compound; symmetry; system; method; remark; result
Hf2TeS6; C2/m; holes; r²SCAN with spin–orbit coupling; The undoped crystal's own electrons and holes change the coefficient by 10 μV/K or more up to 10¹⁸ per cm³ at 900 K, and the second set's often at heavier doping and lower temperature too. Those values hang on the gap, and on giving electrons and holes the same relaxation time. r2SCAN usually makes a gap too narrow. HSE06 gives these bands a gap of 1.75 eV; "peak τ-scaled power factor σS²/τ at room temperature 14 ×10¹⁰ W/(m K² s); peak τ-scaled power factor σS²/τ at 600 K 26 ×10¹⁰ W/(m K² s); peak τ-scaled power factor σS²/τ at 900 K 33 ×10¹⁰ W/(m K² s)"
ordered BeSn₀.₅Ge₀.₅As₂; I4̄; holes in the valence band; r²SCAN with spin–orbit coupling; The undoped crystal's own electrons and holes change the coefficient by 10 μV/K or more up to 10¹⁸ per cm³ at 900 K, and the second set's often at heavier doping and lower temperature too. Those values hang on the gap, and on giving electrons and holes the same relaxation time. r2SCAN usually makes a gap too narrow. HSE06 gives these bands a gap of 1.19 eV; "maximum S²σ/τ at room temperature for abs(S) ≥ 100 μV/K 6.2 ×10¹⁰ W/(m K² s); maximum S²σ/τ at 600 K for abs(S) ≥ 100 μV/K 25 ×10¹⁰ W/(m K² s); maximum S²σ/τ at 900 K for abs(S) ≥ 100 μV/K 55 ×10¹⁰ W/(m K² s)"
β-SrGe(PO₄)₂; -; electron transport; HSE06 with spin–orbit coupling; -; "maximum S²σ/τ at room temperature for abs(S) ≥ 100 μV/K 3.4 ×10¹⁰ W/(m K² s); maximum S²σ/τ at 600 K for abs(S) ≥ 100 μV/K 19 ×10¹⁰ W/(m K² s)"
Ba₄Nb₂WO₁₂; R3m; holes in the valence band; r²SCAN with spin–orbit coupling; The holes are so heavy that they may hop rather than move in bands, which the calculation assumes; "peak τ-scaled power factor σS²/τ at room temperature 21 ×10¹⁰ W/(m K² s); peak τ-scaled power factor σS²/τ at 600 K 27 ×10¹⁰ W/(m K² s); peak τ-scaled power factor σS²/τ at 900 K 28 ×10¹⁰ W/(m K² s)"
Ca4SiN4; P21/c; electrons; HSE06 with spin–orbit coupling; -; "peak τ-scaled power factor σS²/τ at room temperature 2.8 ×10¹⁰ W/(m K² s); peak τ-scaled power factor σS²/τ at 600 K 7.4 ×10¹⁰ W/(m K² s); peak τ-scaled power factor σS²/τ at 900 K 12 ×10¹⁰ W/(m K² s)"
Se; C222₁; holes in the valence band; r²SCAN with spin–orbit coupling; -; maximum S²σ/τ at room temperature for abs(S) ≥ 100 μV/K 21 ×10¹⁰ W/(m K² s)
BaMg₅Sb₄; P3̄m1; holes in the valence band; r²SCAN with spin–orbit coupling; The undoped crystal's own electrons and holes change the coefficient by 10 μV/K or more up to 10¹⁸ per cm³ at 600 K and up to 10¹⁹ at 900 K, and the second set's often at heavier doping and lower temperature too. Those values, of which some even have their sign reversed, hang on the gap, and on giving electrons and holes the same relaxation time. r2SCAN usually makes a gap too narrow. HSE06 gives these bands a gap of 0.65 eV; "peak τ-scaled power factor σS²/τ at room temperature 3.1 ×10¹⁰ W/(m K² s); peak τ-scaled power factor σS²/τ at 600 K 9.1 ×10¹⁰ W/(m K² s)"
BaZnO₂; Cmcm; electron transport; r²SCAN with spin–orbit coupling; -; "maximum S²σ/τ at 600 K for abs(S) ≥ 100 μV/K 6.8 ×10¹⁰ W/(m K² s); maximum S²σ/τ at 900 K for abs(S) ≥ 100 μV/K 13 ×10¹⁰ W/(m K² s)"